r2SCAN gives Rb3Bi7O9Se3 (space group P63) a volume of the unit cell (44 atoms) of 1208 Å³.

r2SCAN gives monoclinic ZrAg3Si (space group C2/m) a volume of the unit cell of 1401 Å³ and a number of atoms in the cell of 80.

PBEsol gives monoclinic Bi2InS4Cl (space group C2/m) a volume of the unit cell of 363.0 Å³, a number of atoms in the cell of 16 and a volume per atom of 22.69 Å³.

PET-OMat-S (machine-learned potential) predicts that In2Ag3Ge2 (space group C2/m) (remark: doubtful) has a volume of the unit cell of 286.1 Å³ and a number of formula units Z of 2.

r2SCAN gives 2H-AgCoO2 a volume of the unit cell (Z = 2) of 86.99 Å³ and a volume per atom of 10.87 Å³.

PBEsol predicts that monoclinic Ni3Si2Ge2 (space group Cm) has a volume of the unit cell of 188.4 Å³ and a number of formula units Z of 2.

N12 predicts that monoclinic In4NP2As (space group Cm) has a volume of the unit cell (Z = 2) of 366.5 Å³.

LDA predicts that TiPtSi2 (space group Pmma) has a volume of the unit cell of 110.2 Å³ and a number of atoms in the cell of 8.

r2SCAN gives trigonal Li3LaPBi (space group P3m1) a volume of the unit cell (Z = 1) of 127.3 Å³.

HSE06+D3(BJ) predicts that hexagonal YHBr2 (space group P63/mmc) has a volume of the unit cell (Z = 2) of 168.9 Å³.

HSE06+D3 gives hexagonal WMoS4 (space group P-6m2) a volume of the unit cell of 100.2 Å³ and a number of formula units Z of 1.

r2SCAN predicts that rhombohedral FrOsF6 (space group R-3) has a volume of the unit cell (hexagonal axes) of 449.3 Å³ and a number of atoms in the cell of 24.

r2SCAN gives gamma''-FeN a volume of the unit cell (Z = 4) of 74.51 Å³ and a volume per atom of 9.314 Å³.

AM05 predicts that trigonal CaMg2Bi2 (space group P-3m1) has a volume of the unit cell (5 atoms) of 148.4 Å³.

MACE-MPA-0 (machine-learned potential) predicts that trigonal ZrAlN (space group P31m) has a volume of the unit cell of 120.3 Å³, a number of formula units Z of 3 and a volume per atom of 13.37 Å³.

r2SCAN predicts that VRh3 (space group Pm-3m) has a volume of the unit cell of 53.76 Å³, a number of atoms in the cell of 4 and a volume per atom of 13.44 Å³.

r2SCAN predicts that cubic MnPd6Pt (space group Fm-3m) has a volume of the unit cell (32 atoms) of 478.1 Å³.

r2SCAN+rVV10 predicts that Sn3S4 (space group R-3m) has a volume of the unit cell (hexagonal axes, Z = 3) of 493.1 Å³.

r2SCAN+rVV10 predicts that ZnCN2 (space group R-3m) has a volume of the unit cell (hexagonal axes) of 125.8 Å³ and a number of atoms in the cell of 12.

MACE-MPA-0 (machine-learned potential) predicts that orthorhombic InCu3O2 (space group Cmce) (remark: doubtful: it relaxed to a cell whose proportions differ from the given one's by over 8%) has a volume of the unit cell of 384.1 Å³, a number of atoms in the cell of 24 and a volume per atom of 16.01 Å³.

HSE06+D3 predicts that As4Se5 (space group P21/m) has a volume of the unit cell of 523.3 Å³ and a number of atoms in the cell of 18.

r2SCAN gives orthorhombic Pd2Ge (space group Pnma) a volume of the unit cell (Z = 8) of 362.6 Å³.

SevenNet-0 (machine-learned potential) predicts that rhombohedral Sn2HfZrO6 (space group R3m) has a volume of the unit cell (hexagonal axes) of 448.5 Å³ and a number of formula units Z of 3.

r2SCAN predicts that tetragonal CoNi2Rh (space group I4/mmm) has a volume of the unit cell (Z = 2) of 92.96 Å³.